Calculated properties

DFT (r2SCAN) run on GaKO₂(101) (I4̄2d) finished: VBM depth below vacuum = 3.7 eV
DFT (r2SCAN) run on Zn₃MgF₈(100) (Cm), terminated by F over Zn and 2 F, from the bulk band edges finished: VBM depth below vacuum = 8.3 eV
DFT (r2SCAN) run on LaIr3Si7 (R-3c), (0001) surface, ending in La over 3 Si, from the bulk band edges finished: VBM depth below vacuum = 3.1 eV
DFT (r2SCAN) run on Mo₂AlKO₈(0001) (P3̄m1) finished: VBM depth below vacuum = 6.8 eV
DFT (r2SCAN) run on Cu₂SrSiS₄(100) (I4̄2m), 9.2 Å film finished: VBM depth below vacuum = 5.0 eV
DFT (r2SCAN) run on Sn₃MgO₄ (I4mm), isolated sheet, 1 layer (remark: doubtful) finished: VBM depth below vacuum = 3.4 eV
HSE06+D3 run on SnGeSe₄ (P2₁/m), isolated sheet, 2 layers finished: VBM depth below vacuum = 6.3 eV
r2SCAN+rVV10 run on chalcopyrite GaAlAs2 (I-42d), (102) surface finished: VBM depth below vacuum = 5.4 eV
DFT (LDA) run on PtLi₂Br₆ (P3̄1m), isolated sheet, 2 layers finished: VBM depth below vacuum = 7.1 eV
hybrid DFT (HSE06) run on SrGe₂P₂ (R3̄m), isolated sheet, 1 layer finished: VBM depth below vacuum = 5.0 eV
DFT (r2SCAN) run on MgBi₂S₄(100) (C2/m), terminated by Bi over S, from the bulk band edges finished: VBM depth below vacuum = 4.4 eV
hybrid DFT (HSE06) run on HfOS(210) (P2₁3), terminated by O over OS, from the bulk band edges finished: VBM depth below vacuum = 7.3 eV
DFT (r2SCAN) run on MgCu₂SiSe₄(105) (I4̄2m), terminated by Se over Cu, Si, Se and Se, from the bulk band edges finished: VBM depth below vacuum = 5.1 eV
hybrid DFT (HSE06) run on GaZn₂CuTe₄(001) (I4̄2m), terminated by a half-occupied layer of Zn over 2 Te, from the bulk band edges finished: VBM depth below vacuum = 5.1 eV
r2SCAN+rVV10 run on Ca5Se4S (Immm), (001) surface, ending in half a plane of CaS over CaSe, from the bulk band edges finished: VBM depth below vacuum = 4.7 eV
DFT (r2SCAN) run on MgBa₂SeO₆(100) (Fm3̄m), terminated by MgSeO₄ over O, from the bulk band edges finished: VBM depth below vacuum = 6.7 eV
r2SCAN+U run on CoLi₂SiO₄(210) (Pna2₁), terminated by 2 Li over 2 O, from the bulk band edges finished: VBM depth below vacuum = 5.4 eV
DFT (r2SCAN) run on CeRu4P12 (Im-3), (110) surface, ending in half a plane of P over Ru2P2, from the bulk band edges finished: VBM depth below vacuum = 5.1 eV
HSEsol run on Sn₂Pb₃SSe₄(100) (I4/mmm), 8.5 Å film finished: VBM depth below vacuum = 4.8 eV
hybrid DFT (HSE06) run on AgInAl4Te8 (C2), (001) surface, ending in half a plane of Te over Al, Te, Te and InAl, from the bulk band edges finished: VBM depth below vacuum = 5.4 eV
DFT (r2SCAN) run on cupromolybdite (Mo₂Cu₃O₉), (101) surface finished: VBM depth below vacuum = 6.7 eV
r2SCAN+rVV10 run on Ag3VSe3S (R3m), (10-11) surface, ending in half a plane of Ag over Se, from the bulk band edges finished: VBM depth below vacuum = 4.2 eV
DFT (r2SCAN) run on columbite-type V₂MgO₆(100) (Pbcn), terminated by O over V, from the bulk band edges finished: VBM depth below vacuum = 8.1 eV
DFT (r2SCAN) run on CaSiP2 (P41212), (001) surface, ending in 2 P over Ca, from the bulk band edges finished: VBM depth below vacuum = 5.3 eV
r2SCAN+rVV10 run on GaScSr₂Te₅(010) (Cmc2₁), terminated by ScTe over Te, from the bulk band edges finished: VBM depth below vacuum = 5.3 eV
hybrid DFT (HSE06) run on C₁₂H₁₆AgClN₄O₆(001) (P4̄2₁c), terminated by 2 H over 2 H (out of H₂O₂), 2 C (out of C₂N₂), 2 H, C₂O (out of C₄O), a half-occupied layer of H, 2 C (out of C₄O), 2 N (out of C₂N₂), 2 O (out of H₂O₂) and AgCl, from the bulk band edges finished: VBM depth below vacuum = 5.3 eV
DFT (r2SCAN) run on K2CaSn2S4 (C2/m), (010) surface, 8.1 Å film finished: VBM depth below vacuum = 4.6 eV
DFT (r2SCAN) run on FeLiCl₄(100) (I4̄), 8.4 Å film finished: VBM depth below vacuum = 8.1 eV